formula & symmetry & case & method & remark & result & experimental value \\
\hline
Ti-Rh compound Ti$_{5}$Rh$_{3}$ & P4/mmm, tetragonal & - & vdW-DF2 & - & formation energy -0.6 eV per atom & - \\
PbZnSe2 & R-3m & at 1.5 GPa & DFT (LDA) & - & volume per atom 22 Å^3/atom & - \\
Hf-Ta-Al compound HfTa$_{2}$Al$_{4}$ & I4/mmm, tetragonal & - & DFT (r2SCAN) & - & volume per atom 17 Å^3/atom & - \\
NaSn(C$_{2}$O$_{4}$)F·H$_{2}$O & P$\bar{1}$, triclinic & - & r²SCAN+rVV10 shifted to the HSE06 gap & - & n(589 nm, E nearly ⊥ ac) 1.60; refractive index at 16° from [001] at a wavelength of 589 nm 1.72; refractive index for 589 nm light polarised at an angle of 32° to the a-axis 1.87 & - \\
tin dioxide & C2/m, monoclinic & - & DFT-PBEsol & without LO-TO splitting & highest Γ-point phonon frequency 724 cm^-1 & SnO2 (rutile, P42/mnm): highest zone-centre phonon 776 cm⁻¹ (single crystal, B2g, Raman) \\
Na6TlCl8 & Fm-3m & - & r²SCAN+rVV10 & - & magnitude of m$_{s}$(Tl) with SOC 0.26 μB & - \\
BaSbI & Cmcm, orthorhombic & - & r²SCAN+rVV10 & - & D(E$_{F}$) with spin-orbit interaction 0.14 per eV per atom & - \\
ordered TiTa$_{0.5}$Nb$_{0.5}$ & F$\bar{4}$3m, cubic & - & DFT (r2SCAN) & - & Ti 3d projected DOS at the Fermi level (states/eV per Ti atom) 1.05; Ta 5d projected DOS at the Fermi level (states/eV per Ta atom) 1.01; Nb 4d projected DOS at the Fermi level (states/eV per Nb atom) 0.96 & - \\
Hf$_{2}$TiNbGe$_{2}$ (hafnium titanium niobium germanide) & P$\bar{4}$m2, tetragonal & - & DFT (LDA) & - & volume per atom 17 Å^3/atom & - \\
niobium diselenide & P6$_{3}$/mmc, hexagonal & - & r²SCAN+rVV10 & - & N(E$_{F}$) 0.49 per eV per atom & - \\
cubic SrSe(100) grown on cubic PbSe(100) & - & - & r²SCAN+rVV10 with HSE06 band edges & - & valence band offset (SrSe relative to PbSe) -1.15 eV; conduction band offset (SrSe relative to PbSe) 1.48 eV & - \\
YAgS$_{2}$ (yttrium silver sulfide) & P3m1, trigonal & - & DFT (r2SCAN) & - & K/G 3.92; longitudinal sound velocity 4.36 km/s; transverse acoustic velocity 1.90 km/s; mean acoustic wave velocity 2.15 km/s; Debye temperature (Θ$_{D}$) 224 K; κ$_{L}$,min 0.56 W/m-K & - \\